Calculated properties

Ca2SnVO6 (P4/mmm, #123) by DFT-HSE06 (remark: doubtful; another spin order may be lower) -> magnetic moment per formula unit 1.0 μB